Computed values

Calculations on Gd6MgSi2S14 (space group P3) with r²SCAN shifted to the HSE06 gap yield a RI (long-wavelength limit) of 2.52, a high-frequency dielectric constant ε∞ of 6.33, a refractive index n (λ = 589 nm) of 2.66, a long-wavelength birefringence of 0.004, an optical anisotropy Δn (589 nm) of 0.008 and an Abbe coefficient of 14.